First-principles data

[PBEsol+DMFT] MoC [Cmcm, orthorhombic], pressure: 8 GPa: γel = 2.480 mJ/(mol K²); vs lab value: MoC (phase not stated) at ambient pressure: Sommerfeld coefficient = 4.4 mJ/(mol K²) (nearly stoichiometric, composition closest to 1:1)
[r2SCAN] IrFe [Pnma, orthorhombic]: energy above the convex hull = 118 meV/atom, cohesive energy = 5.98 eV/atom, electronic DOS g(EF) = 0.76 per eV per atom, unrenormalized Sommerfeld coefficient γ0 = 3.60 mJ/(mol K²), mass per unit volume = 15.63 g cm⁻³, spin-orbit-corrected formation energy per atom = -0.086 eV/atom
[PBEsol+DMFT] Al5IrFe4 [P4/mmm, tetragonal], +1.6% (001) biaxial strain: γel = 49.36 mJ/(mol K²)
[r2SCAN] Mn2Y3Ge7 [Cmmm, orthorhombic]: energy above the convex hull = 111 meV/atom, cohesive energy = 4.31 eV/atom, electronic DOS g(EF) = 0.43 per eV per atom, unrenormalized Sommerfeld coefficient γ0 = 12.2 mJ/(mol K²), mass per unit volume = 6.35 g cm⁻³
[r2SCAN] Au2AgCa4 [Cm, monoclinic]: energy above the convex hull = 47 meV/atom, cohesive energy = 3.15 eV/atom, electronic DOS g(EF) = 0.56 per eV per atom, unrenormalized Sommerfeld coefficient γ0 = 9.24 mJ/(mol K²), mass per unit volume = 5.47 g cm⁻³, spin-orbit-corrected formation energy per atom = -0.583 eV/atom
[harmonic phonons (r2SCAN+U, with PBEsol+U's Born charges)] NiBF5 [C2/c, monoclinic]: ratio of upper to lower edge of the lowest phonon band gap (r2SCAN+U, 1 if no gap) = 1.19, vibrational zero-point energy at the r2SCAN+U level = 76.9 meV/atom, vibrational entropy at 298 K (r2SCAN+U) = 148.4 J/(mol K), vibrational heat capacity Cv at 298 K from r2SCAN+U harmonic phonons = 124.6 J/(mol K)
[PBEsol+DMFT] AlZn2Nb [P4/mmm, tetragonal]: γel = 2.384 mJ/(mol K²)
[r2SCAN] FeNpC2 [Amm2, orthorhombic]: energy above the convex hull = 38 meV/atom, cohesive energy = 6.22 eV/atom, electronic DOS g(EF) = 0.61 per eV per atom, unrenormalized Sommerfeld coefficient γ0 = 5.76 mJ/(mol K²), mass per unit volume = 10.45 g cm⁻³, spin-orbit-corrected formation energy per atom = -0.138 eV/atom
[PBEsol+DMFT] RuGe [P6/mmm, hexagonal], at the lattice parameters of FeGe: γel = 9.246 mJ/(mol K²)
[r2SCAN+U] MgNi2O4 [Cm]: energy above the convex hull = 55 meV/atom, electronic DOS g(EF) = 0.10 per eV per atom, unrenormalized Sommerfeld coefficient γ0 = 1.61 mJ/(mol K²), mass per unit volume = 4.93 g cm⁻³
[r2SCAN] AlCu8Si2 [Immm, orthorhombic]: energy above the convex hull = 41 meV/atom, cohesive energy = 4.09 eV/atom, electronic DOS g(EF) = 0.24 per eV per atom, unrenormalized Sommerfeld coefficient γ0 = 6.3 mJ/(mol K²), mass per unit volume = 7.28 g cm⁻³
[r2SCAN] Nb7TaLi8O24 [R3, rhombohedral]: equilibrium volume at 300 K = 10.74 A^3/atom, density at 300 K = 4.91 g cm⁻³, static-lattice bulk modulus = 118 GPa, volumetric elastic modulus at 0 K = 112 GPa, volumetric elastic modulus at 300 K = 109 GPa, Cp(300 K) = 772 J/(mol K)
[r2SCAN] Cu2BaSe2 [Pnma, orthorhombic]: heat capacity at 50 K and constant volume = 59.0 J/(mol K), heat capacity at 100 K and constant volume = 98.5 J/(mol K), heat capacity at 200 K and constant volume = 117.0 J/(mol K), heat capacity at 298 K and constant volume = 121.0 J/(mol K), heat capacity at 600 K and constant volume = 124.0 J/(mol K), heat capacity at 1000 K and constant volume = 124.5 J/(mol K)
[r2SCAN+U] Cr2AlGaO6 [R3, rhombohedral]: lattice vibrational entropy at 50 K = 3 J/(mol K), lattice vibrational entropy at 100 K = 18 J/(mol K), lattice vibrational entropy at 200 K = 73 J/(mol K), lattice vibrational entropy at 298 K = 133 J/(mol K), lattice vibrational entropy at 600 K = 275 J/(mol K), lattice vibrational entropy at 1000 K = 394 J/(mol K)
[r2SCAN] Ta2Sc3C4 [C2/m, monoclinic]: energy above the convex hull = 74 meV/atom, cohesive energy = 7.19 eV/atom, electronic DOS g(EF) = 0.32 per eV per atom, unrenormalized Sommerfeld coefficient γ0 = 6.75 mJ/(mol K²), mass per unit volume = 7.47 g cm⁻³, spin-orbit-corrected formation energy per atom = -0.696 eV/atom
[r2SCAN+rVV10] Mg2Ba2P3 [C2/m, monoclinic]: heat capacity at 50 K and constant volume = 46.2 J/(mol K), heat capacity at 100 K and constant volume = 100.8 J/(mol K), heat capacity at 200 K and constant volume = 147.0 J/(mol K), heat capacity at 298 K and constant volume = 161.0 J/(mol K), heat capacity at 600 K and constant volume = 170.8 J/(mol K), heat capacity at 1000 K and constant volume = 173.6 J/(mol K)